Computed values

Task: estimate the SOGGA result for NaCl-type InAs.
Answer: ΔEf -0.1 eV/atom
Measurements on InAs (F-43m) find a formation enthalpy of -58.6 kJ/mol (298 K).

Q: What does PBEsol give for YAl2Ga6 (P6/mmm)?
A: The ΔEf is -0.1 eV/atom.

Q: What does r2SCAN+rVV10 give for SrZnSb2 (Pnma)?
A: The ΔEf is -0.7 eV/atom.

Task: estimate the r²SCAN result for SrNi6Ge4 (P-6m2).
Answer: ΔEf -0.3 eV/atom

Task: estimate the MACE-MPA-0 (machine-learned potential) result for BaNi₂Si (#166).
Answer: ΔEf -0.4 eV/atom

Task: estimate the r2SCAN+rVV10 result for Ba₃Ge₂P₄ (#15).
Answer: ΔEf -0.9 eV/atom

Task: estimate the rMS-RPBEl result for TaPd (P4/mmm).
Answer: ΔEf -0.3 eV/atom

Task: estimate the r²SCAN result for CaZnSn (#194).
Answer: ΔEf -0.6 eV/atom

Q: What does r²SCAN give for CaCoRuAs₂ (#119)?
A: The ΔEf is -0.6 eV/atom.

Task: estimate the LDA result for NiCuZnAl (#216) (remark: doubtful: it includes the strain energy of another functional's geometry).
Answer: ΔEf -0.3 eV/atom

Task: estimate the r2SCAN+rVV10 result for BaCaMgSe₃ (#63).
Answer: ΔEf -2.0 eV/atom

Task: estimate the r2SCAN+rVV10 result for Tl2ReOCl5 (I4mm).
Answer: ΔEf -1.2 eV/atom

Q: What does r2SCAN+rVV10 give for RbAlUS₄ (#2)?
A: The ΔEf is -1.6 eV/atom.

Task: estimate the r²SCAN result for NaZnSb (#129).
Answer: ΔEf -0.4 eV/atom

Task: estimate the PET-OMat-S (machine-learned potential) result for ZnSc2SSe3 (P1).
Answer: ΔEf -1.2 eV/atom

Task: estimate the optB86b-vdW result for ordered Cd₀.₂₅Hg₀.₇₅Te (#121) (remark: doubtful: it includes the strain energy of another functional's geometry).
Answer: ΔEf -0.1 eV/atom

Q: What does BLYP give for Co₃Ag₂Cu₂ (#107) (remark: doubtful: it includes the strain energy of another functional's geometry)?
A: The ΔEf is 0.3 eV/atom.

Task: estimate the r2SCAN+rVV10 result for CaAgSb (#186).
Answer: ΔEf -0.8 eV/atom

Task: estimate the r2SCAN+D3(BJ) result for ordered In₀.₄Ga₀.₆Sb₀.₄As₀.₆ (#44) (remark: doubtful: it includes the strain energy of another functional's geometry).
Answer: ΔEf -0.3 eV/atom

Q: What does r2SCAN+rVV10 give for Sb₄As₂Se₃ (#12)?
A: The ΔEf is -0.1 eV/atom.

Q: What does r²SCAN give for NaPtGe₃ (#107)?
A: The ΔEf is -0.3 eV/atom.

Q: What does r²SCAN give for HfTiZnN (#10) (1 + 1 superlattice)?
A: The ΔEf is -1.1 eV/atom.

Q: What does r²SCAN give for CaLaAgSn (#216)?
A: The ΔEf is -0.6 eV/atom.

Q: What does r²SCAN give for YFe₃ (#166)?
A: The ΔEf is 0.0 eV/atom.